tetragonal UCr₂Si₂ in I4/mmm was studied in r2SCAN meta-GGA, where its reflectance (450 nm) equals 48 %, its reflectance (550 nm) equals 51 %, its reflectance (633 nm) equals 52 % and its reflectance (650 nm) equals 52 %. tetragonal dichromium boride (Cr₂B) in I4/mcm was studied in r2SCAN meta-GGA, where its reflectance (450 nm) equals 57 %, its reflectance (550 nm) equals 57 %, its reflectance (633 nm) equals 63 % and its reflectance (650 nm) equals 64 %. tetragonal V₂Mn₂Ga in I4mm was studied in r2SCAN meta-GGA, where its reflectance (450 nm) equals 51 %, its reflectance (550 nm) equals 52 %, its reflectance (633 nm) equals 52 % and its reflectance (650 nm) equals 52 %. Within r2SCAN meta-GGA, rhombohedral Y₂Mg₁₇ in R-3m is found to have a reflectance (450 nm) of 79 %, a reflectance (550 nm) of 77 %, a reflectance (633 nm) of 77 % and a reflectance (650 nm) of 76 %. hexagonal Y₃RhPd₂Sn₃ in P-62m was studied in r2SCAN meta-GGA, where its reflectance (450 nm) equals 47 %, its reflectance (550 nm) equals 46 %, its reflectance (633 nm) equals 46 % and its reflectance (650 nm) equals 47 %. monoclinic BaPd₂BiSb in P2₁/m was studied in r2SCAN+rVV10, where its reflectance (450 nm) equals 29 %, its reflectance (550 nm) equals 38 %, its reflectance (633 nm) equals 57 % and its reflectance (650 nm) equals 59 %. La2RhZn in P2/m was studied in r2SCAN meta-GGA, where its reflectance (450 nm) equals 53 %, its reflectance (550 nm) equals 56 %, its reflectance (633 nm) equals 53 % and its reflectance (650 nm) equals 53 %. rhombohedral Ti₅C₄O in R-3m was studied in r2SCAN meta-GGA, where its reflectance (450 nm) equals 48 %, its reflectance (550 nm) equals 44 %, its reflectance (633 nm) equals 38 % and its reflectance (650 nm) equals 37 %.